First-principles data

MgFe3C in Pm-3m
functional: PBEsol+DMFT
electronic specific-heat coefficient γ: 64.95 mJ/(mol K²)

CrFe5Pd2 in I4/mmm, on the lattice of CrFe5Cu2
functional: PBEsol+DMFT
electronic specific-heat coefficient γ: 76.640 mJ/(mol K²)